* Al5Sb3Te3 [Pmm2, no. 25], temperature: 600: Boltzmann equation in r2SCAN+rVV10 mean lattice thermal conductivity at 600 K by the Boltzmann equation in r2SCAN 3.58 W/(m K), lattice thermal conductivity in its worst direction at 600 K by the Boltzmann equation in r2SCAN 2.41 W/(m K), ratio of the best direction's lattice thermal conductivity to the worst's at 600 K by the Boltzmann equation in r2SCAN 2.21, mean width of the phonons, as a share of their frequency, at 600 K by the Boltzmann equation in r2SCAN 1.26 %, share of the lattice thermal conductivity that is tunnelling between modes at 600 K by the Boltzmann equation in r2SCAN 3.11 %